We ran DFT-r2SCAN on CsIrP4O12 (space group P21) and found that its avg. Bader vol. (Cs) is 37.1 Å3, its avg. Bader vol. (Ir) is 13.5 Å3, its avg. Bader vol. (P) is 2.9 Å3 and its avg. Bader vol. (O) is 16.1 Å3. When a LaCd(110)/Pb2ZrTiO6(110) [perovskite (100)] junction is calculated with r2SCAN+rVV10 (remark: this method failed a lab check: work of separation), the W_sep is 1.98 J/m^2. When Cu2O4Zn (space group Fd-3m, cubic) is calculated with r2SCAN shifted to the HSE06 gap, the direct absorption coefficient at 589 nm is 0.00 per μm and the theoretical maximum power conversion efficiency of a 0.5 μm thick solar cell from direct absorption is 10.4 %. We ran DFT-r2SCAN on AlO6ScZn3 (space group R3m, rhombohedral) and found that its E_hull is 38 meV/atom, its atomisation energy per atom is 5.15 eV per atom and its ρ_calc is 4.92 g cm⁻³.